Simulation summary

| compound | symmetry | method | distance to the next valence band [eV] |
|---|---|---|---|
| Sn3Bi4 | #215 | r2SCAN+rVV10 | 0.06 |